Calculated properties

When the lithium silver chromium oxide LiAgCrO4 (space group #82) (uniaxial strain ε = +1.2% along [001]) is calculated with DFT-LDA, the strain energy is 0.118 meV per atom and the σ (uniaxial, tension positive) is 0.237 GPa. When the magnesium zinc telluride MgZn5Te6 (space group #156) ((10-10) in-plane biaxial strain of +0.8%) is calculated with r²SCAN, the strain energy is 1.026 meV per atom and the average in-plane normal stress (+ tensile, − compressive) is 0.694 GPa. We ran MACE-MPA-0+D3(BJ) (machine-learned potential) on hydrogen bromide phase III ((001) in-plane biaxial strain of +1.2%) (remark: doubtful: it relaxed to a cell whose proportions differ from the given one's by over 8%) and found that its strain energy is 0.125 meV per atom and its average in-plane normal stress (+ tensile, − compressive) is 0.072 GPa. When Rb2Sc2F4Br3Cl (space group I4mm) (-4.5% biaxial strain in the (001) plane) is calculated with DFT-LDA, the strain energy is 49.42 meV per atom and the average in-plane normal stress (+ tensile, − compressive) is -8.154 GPa. When Zn2STe (space group P-4m2) (-0.8% uniaxial strain along [001]) is calculated with GGA-PBEsol, the strain energy is 0.299 meV per atom and the σ (uniaxial, tension positive) is -0.373 GPa. We ran r²SCAN on ordered BaIn2.5Al1.5 (space group #115) ((001) in-plane biaxial strain of +0.75%) and found that its strain energy is 0.655 meV per atom and its average in-plane normal stress (+ tensile, − compressive) is 0.595 GPa. We ran PET-OMat-S (machine-learned potential) on yttrium disilicide (YSi2) (space group #191) (strained +2.25% in shear between [1-100] and [11-20]) and found that its strain energy is 0.041 meV per atom and its shear stress component is 0.022 GPa. When Sr4Ti3O10 (space group I4/mmm) (+0.5% biaxial strain in the (001) plane) is calculated with GGA-PBEsol, the strain energy is 0.632 meV per atom and the average in-plane normal stress (+ tensile, − compressive) is 1.612 GPa.